r2SCAN meta-GGA gives Sc3FeCo8 in R3m a unit cell volume (hexagonal axes, 36 atoms) of 473.0 Å³ and a volume per atom of 13.14 Å³.

r2SCAN meta-GGA gives monoclinic CoCr₂Se₃S in Cm, No. 8 a cell volume of 257.0 Å³, a number of formula units Z of 2 and a volume per atom of 18.36 Å³.

DFT (PBEsol) gives orthorhombic TaCr₂InB₄ in Pmmm, No. 47 a volume of the conventional unit cell (8 atoms) of 80.57 Å³.

r2SCAN meta-GGA predicts that orthorhombic GdPdIn in Pnma, No. 62 has a cell volume V of 266.8 Å³ and a number of atoms in the cell of 12.

DFT (PBEsol) predicts that tetragonal BaPt₃P in P4mm, No. 99 has a unit cell volume (Z = 1) of 94.20 Å³.

DFT-LDA gives trigonal Mo₄S₂Se₅Te in P3m1, No. 156 a cell volume V of 234.1 Å³ and a number of formula units Z of 1.

r2SCAN+rVV10 predicts that hexagonal NaBaSb in P6₃/mmc, No. 194 has a unit cell volume (Z = 2) of 207.0 Å³ and a volume per atom of 34.50 Å³.

r2SCAN meta-GGA predicts that tetragonal NaLi₂VO₄ in I-42m, No. 121 has a conventional cell volume of 180.2 Å³ and a number of formula units Z of 2.

DFT (PBEsol) gives tetragonal HfNbCN in P4/mmm, No. 123 a volume of the unit cell (4 atoms) of 44.80 Å³.

r2SCAN+U+rVV10 predicts that KTl2WCl8 in P2/m has a volume of the conventional unit cell (Z = 1) of 360.5 Å³.

r2SCAN meta-GGA gives monoclinic La₂ScAl in P2₁/m, No. 11 a unit cell volume (8 atoms) of 227.8 Å³.

r2SCAN meta-GGA predicts that orthorhombic SrCa₃Mg₃ in Cmmm, No. 65 has a conventional cell volume of 1011 Å³ and a number of formula units Z of 4.

r2SCAN meta-GGA gives monoclinic Mo₂GeSi₃ in C2, No. 5 a unit cell volume of 165.0 Å³ and a number of formula units Z of 2.

r2SCAN meta-GGA gives orthorhombic Re₂Rh₂Ir in Cmcm, No. 63 a cell volume V (20 atoms) of 281.2 Å³ and a volume per atom of 14.06 Å³.

HSE06 hybrid DFT gives tetragonal Mg₂Zn₂SeTe₃ in P-4m2, No. 115 a cell volume V of 236.8 Å³, a number of formula units Z of 1 and a volume per atom of 29.60 Å³.

DFT (PBEsol) gives monoclinic GaAl₂ in C2/c, No. 15 a cell volume V (12 atoms) of 200.3 Å³ and a volume per atom of 16.69 Å³.

r2SCAN meta-GGA predicts that pyrochlore La₂Hf₂O₇ has a unit cell volume of 1250 Å³ and a number of formula units Z of 8.

r2SCAN meta-GGA gives tetragonal TbCuAs₂ in P4/nmm, No. 129 a unit cell volume (Z = 2) of 149.7 Å³.

r2SCAN meta-GGA gives CuAl5O8 in F-43m a conventional cell volume (Z = 4) of 514.1 Å³.

r2SCAN+rVV10 predicts that trigonal HgSbP in P3m1, No. 156 has a cell volume of 71.82 Å³, a number of atoms in the cell of 3 and a volume per atom of 23.94 Å³.

vdW-DF3-opt2 predicts that cubic PtCuAgSb in F-43m, No. 216 has a unit cell volume (16 atoms) of 272.2 Å³.

DFT (PBE) predicts that tetragonal Ba₂LaCuTe₄ in I-42d, No. 122 has a unit cell volume of 1068 Å³ and a number of formula units Z of 4.

r2SCAN meta-GGA gives monoclinic Sc₃Se₃S in Cm, No. 8 a unit cell volume (Z = 2) of 309.4 Å³ and a volume per atom of 22.10 Å³.

r2SCANh gives ScGa15As12P4 in R3m a cell volume (hexagonal axes) of 2143 Å³ and a number of formula units Z of 3.

r2SCAN+U gives orthorhombic Fe₂W₃O₁₂ a conventional cell volume of 1141 Å³ and a number of formula units Z of 4.

DFT (PBEsol) predicts that rock-salt CaSe in Fm-3m, No. 225 has a unit cell volume of 202.8 Å³ and a number of atoms in the cell of 8.

DFT (PBEsol) predicts that monoclinic Ir₄PbGe₃ in Pm, No. 6 has a cell volume of 135.0 Å³, a number of formula units Z of 1 and a volume per atom of 16.88 Å³.

r2SCAN meta-GGA predicts that In3PAsBi in Imm2 has a cell volume V (12 atoms) of 366.7 Å³.

PBE+U gives cubic K₃FeF₆ in Fm-3m, No. 225 a unit-cell volume of 712.8 Å³, a number of atoms in the cell of 40 and a volume per atom of 17.82 Å³.

r2SCAN+SOC gives orthorhombic Ba₄SSe₃ in Cmmm, No. 65 a volume of the conventional unit cell of 572.8 Å³ and a number of formula units Z of 2.

DFT (PBEsol) predicts that tetragonal AgCuAl in I4mm, No. 107 has a unit-cell volume of 85.15 Å³ and a number of formula units Z of 2.

DFT (PBEsol) predicts that cubic Sr₄Au₄BiSb₃ in P-43m, No. 215 has a unit cell volume of 337.3 Å³ and a number of formula units Z of 1.